Calculated properties

tetragonal MnGa(001) on tetragonal ThOS(001) | r²SCAN+rVV10 (remark: this method failed a lab check: work of separation) | interfacial work of separation 1.74 J/m2
Os3O8 (Cmmm) | r²SCAN+rVV10 (remark: the magnetic order is undecided) | net magnetic moment μ 0.0 Bohr magnetons per atom
monoclinic Pd3 Zn2 Zr2 (#12) | r²SCAN | ρλ along the worst axis 18.6 ×10⁻¹⁶ Ω m²
orthorhombic Ir2S3 (iridium(III) sulfide) (#60) | r²SCAN | non-SOC r2SCAN band gap 1.08 eV
KRb4CuO2Se (P4/mmm) | vdW-DF3-opt1 (remark: doubtful) | hole eff. mass (directional harmonic avg.) 2.389 mₑ
tetragonal Ag2 Be1 S4 Sn1 (#82), Vac_{Be}, at the chemical potential limit most favorable to the defect | r²SCAN with HSE06 band edges | formation energy in the 0 charge state with the Fermi level at the valence band maximum 1.60 eV | formation energy in the -2 charge state with the Fermi level at the valence band maximum 3.35 eV
monoclinic Cs2 O6 Rb3 U1 (#12) | r²SCAN | hull distance 57 meV per atom | crystal binding energy relative to isolated atoms 4.32 eV atom⁻¹ | volumetric mass density 5.28 g/cm3 | ΔE_f with SOC -2.184 eV atom⁻¹
rhombohedral H6 Rh1 Sm1 (#166) | r²SCAN | atomic volume 9 Å³/atom